We ran r2SCAN on TiRhCu (C2/c) and found that its reflectance at 450 nm is 56 %, its reflectance at 550 nm is 55 %, its reflectance at 633 nm is 56 % and its reflectance at 650 nm is 55 %.

When Cs2LaPuSe4 (P2/m) is calculated with r2SCAN+rVV10, the hull distance is 4 meV atom⁻¹, the cohesive energy is 4.50 eV per atom, the ρ is 5.76 g cm⁻³ and the formation energy per atom including spin-orbit coupling is -1.949 eV per atom.

When TlCuPS3 (P2_1/c) is calculated with r2SCAN shifted to the HSE06 gap, the refractive index along the b axis at 589 nm is 2.64, the refractive index n at 53° from [100] (λ = 589 nm) is 2.67 and the n at 589 nm along the indicatrix axis 12° from the crystallographic c axis is 2.78.

We ran r2SCAN on LaGaAl2 (Ama2) and found that its bare conduction-electron plasma energy Ep is 3.56 eV, its smallest principal value of unscreened ħω_p is 2.68 eV, its lowest bulk plasmon energy is 13.35 eV, its LSPR quality factor −ε′/ε″ (λ = 633 nm) is 0.30, its solar absorptance at zero transmittance is 38 % and its visible light transmission (VLT) through a 10 nm film is 18 %.